Computed values

cubic TaRuSb [F-43m] was studied in HSE06 hybrid DFT, where its calculated band gap equals 1.32 eV.
tetragonal TlAg<sub>2</sub>InSe<sub>4</sub> [I-4] was studied in r2SCAN+rVV10, where its calculated band gap equals 0.00 eV.
orthorhombic RbPtPaSe<sub>3</sub> [Cmcm] was studied in HSE06 hybrid DFT, where its calculated band gap equals 1.27 eV.
rhombohedral BaNiCo<sub>3</sub>O<sub>8</sub> [R-3m] was studied in r2SCAN meta-GGA, where its calculated band gap equals 0.00 eV.